r2SCAN predicts that Au2 Pt2 U1 (space group I4/mmm) has a ΔEf of -0.4 eV atom⁻¹.
PET-OMAD-S (machine-learned potential) predicts that Ge1 Pd1 Pt1 Si1 (space group Pmc2_1) (superlattice with 1/1 periodicity) has a ΔEf of -0.6 eV atom⁻¹.